First-principles data

r²SCAN run on Zr2ZnN (#63) finished: ω_p (E ∥ a) = 4.2 eV, Drude plasma frequency along b = 2.4 eV, plasma energy along the c axis = 2.7 eV
PBEsol with spin–orbit coupling run on Bi2SbTe (R-3m) finished: EPC constant λ = 0.74, relative contribution of the three lowest phonon branches to λ = 32 %, T_c = 2.5 K, anisotropic superconducting transition temperature = 2.6 K, critical temperature T_c estimated with McMillan's equation = 2.7 K, Allen-Dynes superconducting critical temperature = 2.8 K
GGA-PBEsol run on Ir2Pt5Ge3Si5 (#160), on the lattice of Co2Pt5Ge3Si5 finished: electronic density of states near the Fermi level (within about 0.4 eV) = 0.478 states/eV per atom
r2SCAN+rVV10 run on Na6MoAs4 (P63mc) finished: convex hull distance ΔE_hull = 0.0 meV per atom, cohesion energy = 2.80 eV atom⁻¹, ρ = 3.26 g/cm³